DFT results

PBE+U gives BrClCuH4O4Pb2 in P4mm, no. 99 a conventional cell volume (Z = 1) of 206.0 Å³. DFT-HSE06 predicts that GeNa3Te3 in P21/c, no. 14 has a unit-cell volume of 905.2 Å³ and a number of atoms in the cell of 28. DFT-r2SCAN gives BeFH in P-1, no. 2 a unit cell volume (Z = 6) of 189.4 Å³. DFT-HSE06 gives LaN3W in R3c, no. 161 a conventional cell volume (hexagonal axes, 30 atoms) of 384.9 Å³ and a volume per atom of 12.83 Å³. DFT-r2SCAN predicts that H3LiRh in P63/mmc, no. 194 has a volume of the unit cell of 170.2 Å³ and a number of atoms in the cell of 20. r2SCAN+rVV10 gives ClSSc in Pmmn, no. 59 a cell volume V (6 atoms) of 137.9 Å³. DFT-r2SCAN predicts that Al2Zr in Cmmm, no. 65 has a cell volume (12 atoms) of 215.5 Å³. PET-MAD-S 1.6 (machine-learned potential) predicts that AsIRa2 in R-3m, no. 166 has a unit cell volume (hexagonal axes, Z = 3) of 566.2 Å³. DFT-HSE06 predicts that H4I3NSn in R3, no. 146 has a cell volume (hexagonal axes, 27 atoms) of 770.1 Å³. SevenNet-l3i5 (machine-learned potential) gives CaLaZn in I4mm a unit cell volume (6 atoms) of 185.3 Å³ and a volume per atom of 30.89 Å³. r2SCAN+rVV10 predicts that Ga2MoSe6 in P1, no. 1 has a unit cell volume of 1758 Å³ and a number of atoms in the cell of 72. DFT-r2SCAN predicts that N6O3Zr8 in R-3m, no. 166 has a unit cell volume (hexagonal axes) of 626.3 Å³ and a number of atoms in the cell of 51. vdW-DF3-opt2 gives SbSc4Te3 in P63/mmc, no. 194 a unit cell volume (Z = 2) of 401.3 Å³ and a volume per atom of 25.08 Å³. PBE+D3 predicts that ordered Cd0.5Hg0.5Te in P-4m2, no. 115 has a volume of the conventional unit cell of 138.8 Å³, a number of atoms in the cell of 4 and a volume per atom of 34.70 Å³. MACE-MPA-0 (machine-learned potential) gives Se5Sn4Zn in I4/mmm, no. 139 a unit cell volume of 551.6 Å³ and a number of formula units Z of 2. DFT-HSE06 predicts that cubic PbVO3 in Pm-3m has a unit cell volume (5 atoms) of 57.43 Å³.